{"formula": "ReK2O3", "sg": "P63/mcm", "xc": "r2SCAN meta-GGA", "energy above hull [meV/atom]": 0.0, "cohesive energy [eV/atom]": 4.81, "density [g/cm³]": 4.82, "formation energy with spin-orbit coupling [eV/atom]": -1.836}
{"formula": "film of TaTe2(20-1) on MgAl2O4(111)", "xc": "r2SCAN+rVV10", "remark": "this method failed a lab check: work of separation", "work of separation [J/m²]": 0.929}
{"formula": "film of BaZrN2(001) on IrP3(100)", "xc": "r2SCAN+rVV10", "work of separation [J/m²]": 1.00, "shortest distance across [Å]": 3.26, "interface dipole [eV]": -3.58}
{"formula": "AuZnCsSe2", "sg": "Cmme", "xc": "strained cells' stresses (r2SCAN)", "longitudinal modulus, as AMSET was given it [GPa]": 37}
{"formula": "Cs3NaU3Se8", "sg": "R-3m", "xc": "r2SCAN+rVV10", "effective density of valence states at 300 K [per cm³]": 3.8e+20, "distance to the next valence band of its spin [eV]": 0.00, "distance to the valence top of the other spin [eV]": 1.02}
{"formula": "MgCoSiO4", "sg": "Pnma", "xc": "r2SCAN+U shifted to the HSE06 gap", "refractive index at long wavelengths": 1.72, "electronic permittivity": 2.97, "refractive index at 589 nm": 1.74, "birefringence at long wavelengths": 0.014, "birefringence at 589 nm": 0.016, "Abbe number": 56}
{"formula": "Sc2SiSe", "sg": "P4/mmm", "xc": "r2SCAN meta-GGA", "colour CIELAB (L*)": 70, "colour CIELAB (a*)": 0.00, "colour CIELAB (b*)": 0.00, "colour CIELAB (C*)": 0.00}
{"formula": "fergusonite NbYO4", "sg": "C2/c", "xc": "AFQMC on cohesion (with the RPA's size correction)", "cohesive energy by AFQMC [eV per atom]": 7.21, "share of the cohesive energy that comes from correlation [%]": 36}
{"formula": "Al5Si", "sg": "Cmmm", "xc": "r2SCAN meta-GGA", "electrons per atom (filled shells, Al 3p)": 2.0, "band centre from the Fermi level (filled shells, Al 3p) [eV]": -4.84, "electrons per atom (filled shells, Si 3p)": 2.7, "band centre from the Fermi level (filled shells, Si 3p) [eV]": -4.44}
{"formula": "Dy3LaS6", "sg": "P21/m", "xc": "r2SCAN meta-GGA", "rms displacement at 298 K (La, a) [Å]": 0.085, "rms displacement at 298 K (La, b) [Å]": 0.076, "rms displacement at 298 K (La, c) [Å]": 0.086, "rms displacement at 298 K (Dy, a) [Å]": 0.089, "rms displacement at 298 K (Dy, b) [Å]": 0.083, "rms displacement at 298 K (Dy, c) [Å]": 0.085}
{"formula": "AlGa5N5As", "sg": "P3m1", "case": "at 3 GPa", "xc": "HSE06 hybrid DFT", "theoretical band gap [eV]": 0.00}
{"formula": "Al2Y4S", "sg": "C2/m", "xc": "r2SCAN meta-GGA", "mean Bader basin volume (Y) [Å³]": 20.3, "mean Bader basin volume (Al) [Å³]": 35.5, "mean Bader basin volume (S) [Å³]": 26.5}